DFT results

[DFT-r2SCAN] Ca2LaGaN (P4/mmm): net moment = 0.00 μB per atom
[r²SCAN+rVV10 with HSE06 band edges] MoTe2/Mo0.25W0.75Te2 van der Waals heterostructure: electron barrier from the lower sheet into the upper = -0.125 eV
[r²SCAN + SOC] rubidium-intercalated graphite (RbC8) (remark: The undoped crystal's own electrons and holes change the coefficient by 10 μV/K or more up to 10²¹ per cm³ at 300 K, up to 10²¹ at 600 K and up to 10²¹ at 900 K, and the second set's often at heavier doping and lower temperature too. Those values, of which some even have their sign reversed, hang on the overlap, and on giving electrons and holes the same relaxation time. r2SCAN can close a real gap. HSE06 gives these bands no gap): undoped conductivity over relaxation time (a, 300 K) = 470 ×10¹⁸ per Ω m s, undoped conductivity over relaxation time (a, 600 K) = 470 ×10¹⁸ per Ω m s, undoped conductivity over relaxation time (a, 900 K) = 470 ×10¹⁸ per Ω m s, undoped conductivity over relaxation time (b, 300 K) = 470 ×10¹⁸ per Ω m s, undoped conductivity over relaxation time (b, 600 K) = 470 ×10¹⁸ per Ω m s, undoped conductivity over relaxation time (b, 900 K) = 470 ×10¹⁸ per Ω m s
[r²SCAN shifted to the HSE06 gap] Mg2NbN3 (C2/c): refractive index at long wavelengths = 2.45, electronic permittivity = 5.99, refractive index at 589 nm = 2.60, birefringence at long wavelengths = 0.210, birefringence at 589 nm = 0.284, onset of direct absorption at 1 per μm = 3.03 eV